DFT results

Compound, Symmetry, Functional, Result
monoclinic Ba2O5S, C2/m, HSE, theoretical least direct gap 4.98 eV; theoretical band gap with spin-orbit coupling 4.95 eV
trigonal Zn2Cd2SeTe3, P3m1, r²SCAN, mean electron effective mass 0.11 m_e